Simulation summary

[HSE06 with spin–orbit coupling] ZnSeO₄ (Cmcm), electron carriers: largest ratio of power factor to scattering time at 300 K = 2.6 ×10¹⁰ W/(m K² s), largest ratio of power factor to scattering time at 600 K = 7.3 ×10¹⁰ W/(m K² s), largest ratio of power factor to scattering time at 900 K = 13 ×10¹⁰ W/(m K² s)
[r2SCAN with spin–orbit coupling] AlBiAsO₆ (P3̄1c), electron carriers (remark: The undoped crystal's own electrons and holes change the coefficient by 10 μV/K or more up to 10²¹ per cm³ at 300 K, up to 10²¹ at 600 K and up to 10²¹ at 900 K, and the second set's often at heavier doping and lower temperature too. Those values, of which some even have their sign reversed, hang on the overlap, and on giving electrons and holes the same relaxation time. r2SCAN can close a real gap. HSE06 gives these bands no gap): largest ratio of power factor to scattering time at 300 K = 8.1 ×10¹⁰ W/(m K² s), largest ratio of power factor to scattering time at 600 K = 0.59 ×10¹⁰ W/(m K² s)
[HSE06 with spin–orbit coupling] ordered Mg₀.₅Zn₀.₅O (Pna2₁), p-type carriers: largest ratio of power factor to scattering time at 300 K = 17 ×10¹⁰ W/(m K² s), largest ratio of power factor to scattering time at 600 K = 34 ×10¹⁰ W/(m K² s), largest ratio of power factor to scattering time at 900 K = 42 ×10¹⁰ W/(m K² s)
[r2SCAN with spin–orbit coupling] Cu2CdSnTe3S (Cm), holes (remark: The undoped crystal's own electrons and holes change the coefficient by 10 μV/K or more up to 10¹⁸ per cm³ at 300 K, up to 10¹⁹ at 600 K and up to 10²⁰ at 900 K, and the second set's often at heavier doping and lower temperature too. Those values, of which some even have their sign reversed, hang on the gap, and on giving electrons and holes the same relaxation time. r2SCAN usually makes a gap too narrow. HSE06 gives these bands a gap of 0.62 eV): largest ratio of power factor to scattering time at 300 K = 7.1 ×10¹⁰ W/(m K² s), largest ratio of power factor to scattering time at 600 K = 26 ×10¹⁰ W/(m K² s), largest ratio of power factor to scattering time at 900 K = 48 ×10¹⁰ W/(m K² s)
[r2SCAN with spin–orbit coupling] PbAs₂O₆ (P3̄1m), p-type carriers: largest ratio of power factor to scattering time at 300 K = 7.3 ×10¹⁰ W/(m K² s), largest ratio of power factor to scattering time at 600 K = 27 ×10¹⁰ W/(m K² s), largest ratio of power factor to scattering time at 900 K = 54 ×10¹⁰ W/(m K² s)
[r2SCAN with spin–orbit coupling] Sc₂CaO₄ (Cmcm), electron carriers: largest ratio of power factor to scattering time at 300 K = 4.7 ×10¹⁰ W/(m K² s), largest ratio of power factor to scattering time at 600 K = 13 ×10¹⁰ W/(m K² s), largest ratio of power factor to scattering time at 900 K = 23 ×10¹⁰ W/(m K² s)
[HSE06 with spin–orbit coupling] Na₃AlH₂P₂O₉ (C2/m), p-type carriers (remark: The holes are so heavy that they may hop rather than move in bands, which the calculation assumes): largest ratio of power factor to scattering time at 300 K = 1.2 ×10¹⁰ W/(m K² s), largest ratio of power factor to scattering time at 600 K = 0.88 ×10¹⁰ W/(m K² s), largest ratio of power factor to scattering time at 900 K = 1.2 ×10¹⁰ W/(m K² s)
[r2SCAN with spin–orbit coupling] ordered Cd₀.₅Zn₀.₅Se (P3m1), p-type carriers: largest ratio of power factor to scattering time at 300 K = 5.5 ×10¹⁰ W/(m K² s), largest ratio of power factor to scattering time at 600 K = 17 ×10¹⁰ W/(m K² s), largest ratio of power factor to scattering time at 900 K = 34 ×10¹⁰ W/(m K² s)
[r2SCAN with spin–orbit coupling] ordered Mg₀.₅Zn₀.₅S (Pmc2₁), p-type carriers: largest ratio of power factor to scattering time at 300 K = 14 ×10¹⁰ W/(m K² s), largest ratio of power factor to scattering time at 600 K = 38 ×10¹⁰ W/(m K² s), largest ratio of power factor to scattering time at 900 K = 57 ×10¹⁰ W/(m K² s)
[r2SCAN with spin–orbit coupling] AlInZnO₄ (Cmcm), electron carriers: largest ratio of power factor to scattering time at 300 K = 2.2 ×10¹⁰ W/(m K² s), largest ratio of power factor to scattering time at 600 K = 6.1 ×10¹⁰ W/(m K² s), largest ratio of power factor to scattering time at 900 K = 11 ×10¹⁰ W/(m K² s)
[r2SCAN with spin–orbit coupling] ZnCu₂GeTe₃S (Cm), electron carriers (remark: The undoped crystal's own electrons and holes change the coefficient by 10 μV/K or more up to 10¹⁹ per cm³ at 300 K, up to 10²⁰ at 600 K and up to 10²⁰ at 900 K, and the second set's often at heavier doping and lower temperature too. Those values hang on the overlap, and on giving electrons and holes the same relaxation time. r2SCAN can close a real gap. HSE06 gives these bands a gap of 0.41 eV): largest ratio of power factor to scattering time at 300 K = 3.2 ×10¹⁰ W/(m K² s), largest ratio of power factor to scattering time at 600 K = 11 ×10¹⁰ W/(m K² s), largest ratio of power factor to scattering time at 900 K = 21 ×10¹⁰ W/(m K² s)
[r2SCAN with spin–orbit coupling] Mo₃KS₃ (P6₃/m), p-type carriers (remark: The undoped crystal's own electrons and holes change the coefficient by 10 μV/K or more up to 10²⁰ per cm³ at 300 K, up to 10²⁰ at 600 K and up to 10²⁰ at 900 K, and the second set's often at heavier doping and lower temperature too. Those values, of which some even have their sign reversed, hang on the overlap, and on giving electrons and holes the same relaxation time. r2SCAN can close a real gap. HSE06 gives these bands no gap): largest ratio of power factor to scattering time at 600 K = 0.90 ×10¹⁰ W/(m K² s), largest ratio of power factor to scattering time at 900 K = 0.15 ×10¹⁰ W/(m K² s)
[r2SCAN with spin–orbit coupling] Zn2GeSiAs4 (I-4), electrons (remark: The undoped crystal's own electrons and holes change the coefficient by 10 μV/K or more up to 10¹⁸ per cm³ at 900 K, and the second set's often at heavier doping and lower temperature too. Those values hang on the gap, and on giving electrons and holes the same relaxation time. r2SCAN usually makes a gap too narrow. HSE06 gives these bands a gap of 1.34 eV): largest ratio of power factor to scattering time at 300 K = 7.6 ×10¹⁰ W/(m K² s), largest ratio of power factor to scattering time at 600 K = 27 ×10¹⁰ W/(m K² s), largest ratio of power factor to scattering time at 900 K = 52 ×10¹⁰ W/(m K² s)
[r2SCAN with spin–orbit coupling] RbSc5Te8 (C2/m), holes (remark: The undoped crystal's own electrons and holes change the coefficient by 10 μV/K or more up to 10¹⁹ per cm³ at 600 K and up to 10¹⁹ at 900 K, and the second set's often at heavier doping and lower temperature too. Those values hang on the gap, and on giving electrons and holes the same relaxation time. r2SCAN usually makes a gap too narrow. HSE06 gives these bands a gap of 0.71 eV): largest ratio of power factor to scattering time at 300 K = 4.0 ×10¹⁰ W/(m K² s), largest ratio of power factor to scattering time at 600 K = 11 ×10¹⁰ W/(m K² s), largest ratio of power factor to scattering time at 900 K = 18 ×10¹⁰ W/(m K² s)
[HSE06 with spin–orbit coupling] PtZnMgO₄ (Imma), electron carriers: largest ratio of power factor to scattering time at 300 K = 12 ×10¹⁰ W/(m K² s), largest ratio of power factor to scattering time at 600 K = 37 ×10¹⁰ W/(m K² s), largest ratio of power factor to scattering time at 900 K = 62 ×10¹⁰ W/(m K² s)
[r2SCAN with spin–orbit coupling] WSr₃O₆ (Cc), electron carriers: largest ratio of power factor to scattering time at 300 K = 5.8 ×10¹⁰ W/(m K² s), largest ratio of power factor to scattering time at 600 K = 6.4 ×10¹⁰ W/(m K² s), largest ratio of power factor to scattering time at 900 K = 5.5 ×10¹⁰ W/(m K² s)
[r2SCAN with spin–orbit coupling] CuAlTeS (I212121), electrons: peak relaxation-time-normalized power factor at 600 K with S at least 100 μV K⁻¹ in absolute value = 5.5 ×10¹⁰ W/(m K² s), peak relaxation-time-normalized power factor at 900 K with S at least 100 μV K⁻¹ in absolute value = 11 ×10¹⁰ W/(m K² s)
[HSE06 with spin–orbit coupling] Ba2OBr2 (Ibam), holes: largest ratio of power factor to scattering time at 300 K = 10 ×10¹⁰ W/(m K² s), largest ratio of power factor to scattering time at 600 K = 17 ×10¹⁰ W/(m K² s), largest ratio of power factor to scattering time at 900 K = 19 ×10¹⁰ W/(m K² s)
[HSE06 with spin–orbit coupling] hexagonal Li₂O₂, electron carriers: largest ratio of power factor to scattering time at 300 K = 7.4 ×10¹⁰ W/(m K² s), largest ratio of power factor to scattering time at 600 K = 21 ×10¹⁰ W/(m K² s), largest ratio of power factor to scattering time at 900 K = 38 ×10¹⁰ W/(m K² s)
[HSE06 with spin–orbit coupling] cristobalite-like GeSe2 (I-42d), holes: peak relaxation-time-normalized power factor at 300 K with S at least 100 μV K⁻¹ in absolute value = 6.4 ×10¹⁰ W/(m K² s)
[HSE06 with spin–orbit coupling] beta-CuSCN (P6₃mc), electron carriers: largest ratio of power factor to scattering time at 300 K = 27 ×10¹⁰ W/(m K² s), largest ratio of power factor to scattering time at 600 K = 57 ×10¹⁰ W/(m K² s), largest ratio of power factor to scattering time at 900 K = 83 ×10¹⁰ W/(m K² s)
[r2SCAN with spin–orbit coupling] MoY₆O₁₂ (R3̄), electron carriers (remark: The electrons are so heavy that they may hop rather than move in bands, which the calculation assumes): largest ratio of power factor to scattering time at 300 K = 4.5 ×10¹⁰ W/(m K² s), largest ratio of power factor to scattering time at 600 K = 3.3 ×10¹⁰ W/(m K² s), largest ratio of power factor to scattering time at 900 K = 2.9 ×10¹⁰ W/(m K² s)